| Formula | Symmetry | Functional | Result |
|---|---|---|---|
| FePt2Cu | R-3m | r2SCAN | (Vxx − Vyy)/Vzz at the Fe site 0.00; principal component of the electric field gradient at the copper site -2.24 ×10²¹ V/m²; (Vxx − Vyy)/Vzz at the Cu site 0.00; Cu quadrupolar coupling constant CQ (absolute value) 11.9 MHz; highest nuclear quadrupole resonance frequency of copper 5.95 MHz |
| MgIrZnSi | P-3m1 | r2SCAN | (Vxx − Vyy)/Vzz at the Si site 0.00 |
| MgTaRhIr | I-4m2 | r2SCAN | (Vxx − Vyy)/Vzz at the Rh site 0.00 |
| UIr2Si2 | I4/mmm | r2SCAN | (Vxx − Vyy)/Vzz at the Si site 0.00 |
| HfPt9In2 | P4/mmm | r2SCAN | (Vxx − Vyy)/Vzz at the Hf site 0.00; principal component of the electric field gradient at the indium site 0.91 ×10²¹ V/m²; (Vxx − Vyy)/Vzz at the In site 0.00 |
| LiSr8 | I4/mmm | r2SCAN | (Vxx − Vyy)/Vzz at the Li site 0.00 |
| HfAu2Zn3 | P6/mmm | r2SCAN | (Vxx − Vyy)/Vzz at the Hf site 0.00; principal component of the electric field gradient at the zinc site 3.13 ×10²¹ V/m²; (Vxx − Vyy)/Vzz at the Zn site 0.50 |
| NbVC | P3m1 | r2SCAN | (Vxx − Vyy)/Vzz at the C site 0.00 |
| HfAu4 | Pnma | r2SCAN | (Vxx − Vyy)/Vzz at the Hf site 0.87; Hf quadrupolar coupling constant CQ (absolute value) 305 MHz; highest nuclear quadrupole resonance frequency of hafnium 60.1 MHz |
| ScRhIr2B | P4/mmm | r2SCAN | (Vxx − Vyy)/Vzz at the B site 0.00 |
| CrPt9Sn2 | P4/mmm | r2SCAN | (Vxx − Vyy)/Vzz at the Cr site 0.00; principal component of the electric field gradient at the tin site 0.86 ×10²¹ V/m²; (Vxx − Vyy)/Vzz at the Sn site 0.00 |
| MgCoRuO6 | P-31c | r2SCAN+U | (Vxx − Vyy)/Vzz at the Ru site 0.00; Ru quadrupolar coupling constant CQ (absolute value) 62.9 MHz; highest nuclear quadrupole resonance frequency of ruthenium 18.9 MHz; principal component of the electric field gradient at the oxygen site 2.30 ×10²¹ V/m²; (Vxx − Vyy)/Vzz at the O site 0.73; O quadrupolar coupling constant CQ (absolute value) 1.43 MHz |
| Rb2InMoF6 | Fm-3m | r2SCAN+U | (Vxx − Vyy)/Vzz at the Mo site 0.00; Mo quadrupolar coupling constant CQ (absolute value) 0.0036 MHz; highest nuclear quadrupole resonance frequency of molybdenum 0.0011 MHz; principal component of the electric field gradient at the fluorine site 6.94 ×10²¹ V/m²; (Vxx − Vyy)/Vzz at the F site 0.00 |
| double perovskite barium manganese tungstate | - | r2SCAN+U | (Vxx − Vyy)/Vzz at the W site 0.00; principal component of the electric field gradient at the oxygen site 2.14 ×10²¹ V/m²; (Vxx − Vyy)/Vzz at the O site 0.00; O quadrupolar coupling constant CQ (absolute value) 1.33 MHz; highest nuclear quadrupole resonance frequency of oxygen 0.398 MHz |
| Ti2MnIr2AuAl2 | P-4m2 | r2SCAN | (Vxx − Vyy)/Vzz at the Al site 0.14; Al quadrupolar coupling constant CQ (absolute value) 2.26 MHz; highest nuclear quadrupole resonance frequency of aluminum 0.674 MHz |
| LaPt3AuB | P6/mmm | r2SCAN | (Vxx − Vyy)/Vzz at the B site 0.00 |
| HfPd5Pt6 | P2/m | r2SCAN | (Vxx − Vyy)/Vzz at the Hf site 0.96 |
| Hf2NbIr | P4/mmm | r2SCAN | (Vxx − Vyy)/Vzz at the Hf site 0.00; principal component of the electric field gradient at the niobium site 8.16 ×10²¹ V/m²; (Vxx − Vyy)/Vzz at the Nb site 0.00 |